When the (101) facet of Nb₃P (I4̄, #82) is calculated with r2SCAN, the surface energy per unit area is 2.35 J m⁻².
We ran r2SCAN on the (110) facet of vaterite CaCO₃ (Cc model) (another cut of the same face) (remark: may be polar) and found that its surface energy per unit area is 1.01 J m⁻². Experimentally, CaCO3 (R-3c) has a surface energy of 0.23 J/m² (experimental).
We ran r2SCAN+rVV10 on the (122) facet of SnInGeAs (Pmn2₁, #31) and found that its surface energy per unit area is 0.82 J m⁻².
When the (101̄1) facet of BeB₁₂N₂ (R3̄m, #166) is calculated with r2SCAN (remark: may be polar), the surface energy per unit area is 3.41 J m⁻².
When the (010) facet of Ni₃Sb₂As₂ (P2₁/c, #14) (6.4 Å thick layer) is calculated with BLYP (remark: doubtful: it includes the strain energy of another functional's geometry), the surface energy per unit area is 0.55 J m⁻².
We ran r2SCAN on the (001) surface of YPd (Cmcm) (ending in YPd over YPd) and found that its surface energy per unit area is 1.31 J m⁻².
When the (10-10) surface of TlMnAs3S6 (P31c) (ending in half a plane of S over S, As, Tl, As, S, 2 S, As, S, 2 Mn, S, As, 2 S, S, As, Tl, As, S, 2 S and S) is calculated with r2SCAN, the surface energy per unit area is 0.10 J m⁻².
We ran PET-MAD-S 1.6 (machine-learned potential) on the (001) facet of NbTi₈ (I4/mmm, #139) (8.0 Å thick layer) and found that its surface energy per unit area is 1.76 J m⁻².
We ran r2SCAN on the (210) facet of AlAgCu (P4/nmm, #129) and found that its surface energy per unit area is 1.22 J m⁻².
We ran r2SCAN on the (112) surface of HfVGe (I4/mmm) and found that its surface energy per unit area is 1.98 J m⁻².
When the (110) facet of PdMn₃N antiperovskite (top layer half a layer of Mn, then MnPdN) is calculated with r2SCAN, the surface energy per unit area is 1.82 J m⁻².
When the (101̄3) facet of Sn₃Te₂Se (P3̄m1, #164) is calculated with r2SCAN (remark: perhaps lowered by a distortion), the surface energy per unit area is 0.18 J m⁻².
When the (100) facet of PbDy₃B (Pm3̄m, #221) is calculated with r2SCAN, the surface energy per unit area is 1.14 J m⁻².
We ran r2SCAN on the (100) facet of ZrHf₃O (P1̄, #2) and found that its surface energy per unit area is 2.18 J m⁻².
When the (001) surface of La6Rh5 (Pnnm) is calculated with r2SCAN, the surface energy per unit area is 0.97 J m⁻².
We ran r2SCAN on the (110) facet of InRhLi₂ (F4̄3m, #216) and found that its surface energy per unit area is 1.03 J m⁻².
When the (211) facet of CdPbBr₄ (I4₁/a, #88) is calculated with r2SCAN+rVV10, the surface energy per unit area is 0.27 J m⁻².
We ran r2SCAN+U on the (251̄) facet of Cr₅La₅O₁₄ (C2/c, #15) (remark: may be polar) and found that its surface energy per unit area is 1.46 J m⁻².
When the (101̄4) facet of ilmenite TiMgO₃ is calculated with r2SCAN, the surface energy per unit area is 1.16 J m⁻².
When the (001) facet of orthorhombic inverse perovskite Ca₃SiO (Pnma, #62) is calculated with r2SCAN, the surface energy per unit area is 0.84 J m⁻².
We ran PBEsol on the (103) surface of LaRuIrSi2 (I-4m2) and found that its surface energy per unit area is 1.82 J m⁻².
We ran r2SCAN on the (010) facet of ZnRu₆V₅ (Cmmm, #65) (12.6 Å thick layer) and found that its surface energy per unit area is 2.85 J m⁻².
We ran MS-PBEl on the (311) surface of PaO2 (Fm-3m) (8.1 Å film) (remark: doubtful: it includes the strain energy of another functional's geometry) and found that its surface energy per unit area is 1.64 J m⁻².
When the (221) surface of CsCl-type CaPd (Pm-3m) is calculated with r2SCAN, the surface energy per unit area is 0.88 J m⁻².